## Fe3S4 (F-43m)
GGA-PBEsol results
conventional cell volume (56 atoms): 788.3 Å³

## Y2AlO3Cl3 (C2/m)
r2SCAN+D4 results
conventional cell volume (Z = 4): 646.2 Å³

## InGa$_4$P$_3$As$_2$ (R3m)
GFN1-xTB (tight binding) results
conventional cell volume (hexagonal axes): 702.6 Å³
number of formula units Z: 3
volume per atom: 23.42 Å³

## Ge$_4$SiS$_6$ (Cc)
r2SCAN+rVV10 results
conventional cell volume (Z = 4): 1041 Å³
volume per atom: 23.66 Å³

## IrPtGeSi (Pmn2$_1$)
r²SCAN results
conventional cell volume: 122.0 Å³
number of formula units Z: 2
volume per atom: 15.26 Å³

## xenotime YPO$_4$ (I4$_1$/amd)
r²SCAN results
conventional cell volume: 287.3 Å³
number of formula units Z: 4

## Cd$_3$ZnS$_4$ (Cm)
PET-OMat-S (machine-learned potential) results
conventional cell volume: 394.0 Å³
number of formula units Z: 2
volume per atom: 24.63 Å³

## Ta$_3$Ag (P2/m)
r²SCAN results
conventional cell volume: 71.13 Å³
number of atoms in the cell: 4

## BaMg$_4$Ga$_2$Si (P4/mmm)
PET-OMAD-S (machine-learned potential) results
conventional cell volume (8 atoms): 188.1 Å³

## Cu$_3$I$_2$Cl (C2/m)
r²SCAN results
conventional cell volume: 625.9 Å³
number of atoms in the cell: 24

## ZrGeSiS$_6$ (P2)
SevenNet-l3i5 (machine-learned potential) results
conventional cell volume: 305.5 Å³
number of atoms in the cell: 9

## Se$_6$Br$_3$Cl (P1)
r2SCAN+D4 results
conventional cell volume: 292.8 Å³
number of atoms in the cell: 10
volume per atom: 29.28 Å³

## B2 SrO
HSE results
conventional cell volume: 29.80 Å³
number of atoms in the cell: 2

## LaHfNO$_2$ (I2$_1$2$_1$2$_1$)
vdW-DF-cx results
conventional cell volume (Z = 4): 276.7 Å³

## TiHfCAs (P6$_3$mc)
PET-MAD-S 1.6 (machine-learned potential) results
conventional cell volume (8 atoms): 116.2 Å³
volume per atom: 14.53 Å³

## In$_2$GaAlSb$_3$As (Cm)
PET-OMAD-S (machine-learned potential) results
conventional cell volume: 960.1 Å³
number of formula units Z: 4

## Na$_9$Li$_{16}$Lu$_6$Ir$_5$ (Pmm2)
r²SCAN results
conventional cell volume: 1738 Å³
number of atoms in the cell: 72

## Ta$_2$IrO$_6$ (P$\bar{3}$m1)
SevenNet-l3i5 (machine-learned potential) results
conventional cell volume (Z = 1): 96.46 Å³

## LaY3Sn4 (Cm)
GGA-PBEsol results
conventional cell volume (Z = 2): 443.8 Å³

## TiCrB4 (P6/mmm)
r²SCAN results
conventional cell volume: 49.02 Å³
number of atoms in the cell: 6
volume per atom: 8.170 Å³

## Zr$_3$Cd (I4/mmm)
GGA-PBEsol results
conventional cell volume: 170.2 Å³
number of formula units Z: 2

## CsBaAu$_2$Sb$_2$ (P$\bar{3}$m1)
r2SCAN+rVV10 results
conventional cell volume: 202.6 Å³
number of formula units Z: 1

## Ag3As (P63/mmc)
rSCAN results
conventional cell volume (8 atoms): 150.8 Å³
volume per atom: 18.85 Å³

## LiLaTe2 (R-3m)
sX-LDA results
conventional cell volume (hexagonal axes): 359.9 Å³
number of atoms in the cell: 12

## Zr$_4$PTe$_5$ (C2/m)
r²SCAN results
conventional cell volume (Z = 2): 541.8 Å³

## MnTe$_2$ (Pa$\bar{3}$)
DFT-LDA results
conventional cell volume: 245.5 Å³
number of atoms in the cell: 12
volume per atom: 20.46 Å³

## TaTiRu3Co3 (P4mm)
r²SCAN results
conventional cell volume (Z = 1): 103.0 Å³

## W (Im$\bar{3}$m)
DFT-LDA results
conventional cell volume: 30.82 Å³
number of atoms in the cell: 2
volume per atom: 15.41 Å³

## MnPdNi$_4$ (F$\bar{4}$3m)
MACE-MPA-0 (machine-learned potential) results
conventional cell volume: 302.0 Å³
number of atoms in the cell: 24

## Ni4Pt5Ag (P4/mmm)
r²SCAN results
conventional cell volume (10 atoms): 137.4 Å³

## Pt$_5$CdP (P4/mmm)
r²SCAN results
conventional cell volume (7 atoms): 109.9 Å³
volume per atom: 15.70 Å³

## Y$_5$Si$_3$C (P6$_3$/mcm)
GGA-PBE results
conventional cell volume (Z = 2): 397.9 Å³
volume per atom: 22.10 Å³